Q: What does r2SCAN+rVV10 shifted to the HSE06 gap give for monoclinic UPb2Li3Se6 (C2/m)?
A: The refractive index at long wavelengths is 2.87, the electronic permittivity is 8.24, the refractive index at 589 nm is 3.32, the birefringence at long wavelengths is 0.173, the birefringence at 589 nm is 0.311 and the onset of direct absorption at 1 per μm is 1.77 eV.

Task: estimate the r2SCAN+rVV10 result for orthorhombic Pd$_2$S (P2$_1$2$_1$2, no. 18).
Answer: energy of formation -0.29 eV per atom

Q: What does DFT (PBEsol) give for rhombohedral SnPbS$_2$ (R-3m, no. 166)?
A: The lowest optical phonon at the zone centre (negative if imaginary) is 46.00 cm⁻¹.

Task: estimate the r2SCAN meta-GGA result for tetragonal Ti$_2$Fe$_2$Ir$_2$GaGe (P-4m2, no. 115).
Answer: shear modulus 72 GPa and Young's modulus 192 GPa

Task: estimate the HSE06 + SOC result for holes in tetragonal NaCuSe (P4/nmm, no. 129).
Answer: highest power factor over relaxation time (300 K) 13 ×10¹⁰ W/(m K² s), highest power factor over relaxation time (600 K) 39 ×10¹⁰ W/(m K² s) and highest power factor over relaxation time (900 K) 62 ×10¹⁰ W/(m K² s)

Q: What does r2SCAN meta-GGA give for monoclinic Ta$_6$C$_5$ (C2/m, no. 12)?
A: The shear modulus is 183 GPa and the Young's modulus is 452 GPa.

Task: estimate the r2SCAN meta-GGA result for cubic SiF$_4$ (I-43m, no. 217).
Answer: net moment 0.00 μB per atom

Q: What does AM05 give for trigonal Ni$_2$CuAl$_3$ (P3m1, no. 156)?
A: The energy of formation is -0.21 eV per atom.

Q: What does DFT (PBEsol) give for CdSnCl6 (R-3) (on the lattice of CdRhCl6)?
A: The median energy of the optical transitions is 7.668 eV.

Experimentally, CdO (Fm-3m) has an optical gap of 2.2 eV.
Task: estimate the HSE06 hybrid DFT result for wurtzite CdO (P6$_3$mc, no. 186).
Answer: calculated band gap 1.11 eV

Q: What does r2SCAN meta-GGA give for ScTi5Ga3 (P63/mcm)?
A: The mean Bader charge (Sc) is 1.25 e, the mean Bader charge (Ti) is 0.82 e and the mean Bader charge (Ga) is -1.78 e.

Q: What does DFT (PBEsol) give for orthorhombic SrAlGaS$_2$Se$_2$ (Ama2, no. 40)?
A: The mean electron mass is 0.50 electron masses.

Task: estimate the r2SCAN meta-GGA result for orthorhombic LaIrSn$_2$ (Immm, no. 71) (remark: metallic, and in good metals electrons carry most of the heat).
Answer: bulk over shear modulus 2.51, longitudinal sound speed 3.99 km/s, transverse sound speed 2.04 km/s, mean sound speed 2.28 km/s, Debye temperature 234 K and minimum lattice thermal conductivity 0.53 W/(m K)

Task: estimate the r2SCAN+rVV10 result for K2CuCrS4 (Fddd).
Answer: calculated whole band gap of the insulating spin 1.76 eV

Q: What does HSE06 + SOC give for holes in scheelite-type AgIO$_4$?
A: The Seebeck coefficient at 900 K (doping 1e+18 per cm³) is 829 μV/K, the Seebeck coefficient at 900 K (doping 1e+19 per cm³) is 639 μV/K, the Seebeck coefficient at 900 K (doping 1e+20 per cm³) is 440 μV/K and the Seebeck coefficient at 900 K (doping 1e+21 per cm³) is 242 μV/K.

Task: estimate the HSE06 hybrid DFT result for triclinic BaCoP$_2$O$_7$ (P-1, no. 2).
Answer: calculated band gap 4.97 eV

Task: estimate the r2SCAN meta-GGA result for orthorhombic Ba$_2$Co$_4$Ge$_3$As (Amm2, no. 38).
Answer: nearest neighbours (Co–As) 2.34 Å, nearest neighbours (Co–Ge) 2.35 Å and nearest neighbours (Ba–As) 3.42 Å

Task: estimate the r2SCAN+U result for monoclinic Zn$_2$Mn(PO$_4$)$_2$ (P2$_1$/c, no. 14).
Answer: largest spin moment within a sphere 4.21 μB, mean spin splitting in the top 1 eV of filled states 0.011 eV, mean spin splitting in the bottom 1 eV of empty states 0.014 eV and best other order less best altermagnet 0.2 meV per magnetic atom

Q: What does MACE-MPA-0 (machine-learned potential) give for tetragonal V$_4$Rh$_4$Co(001) (I4/mmm, no. 139) (7.3 Å thick)?
A: The surface energy is 2.37 J/m².

Task: estimate the r2SCAN meta-GGA result for monoclinic Y$_2$RuGeSi (C2/m, no. 12).
Answer: plasma frequency 1.95 eV, rms Fermi velocity 2.45 ×10⁵ m/s, resistivity times mean free path 35.5 ×10⁻¹⁶ Ω m², lowest plasma frequency 1.53 eV, highest plasma frequency 2.25 eV and resistivity times mean free path along best axis 26.1 ×10⁻¹⁶ Ω m²

Q: What does r2SCAN meta-GGA give for orthorhombic Nb$_4$CoPt$_3$ (Pmm2, no. 25)?
A: The calculated band gap is 0.00 eV.

Task: estimate the r2SCAN+rVV10 result for triclinic KCuSbCl$_6$ (P1, no. 1).
Answer: distance to the next valence band of its spin 0.03 eV

Task: estimate the HSE06 hybrid DFT result for RbNa2As (Pmmn).
Answer: calculated least direct gap 0.64 eV and calculated band gap with spin-orbit coupling 0.60 eV

Task: estimate the r2SCAN meta-GGA result for Sn4SSeTe2 (R-3m) (at 6 GPa).
Answer: lowest optical phonon at the zone centre (negative if imaginary) 46.93 cm⁻¹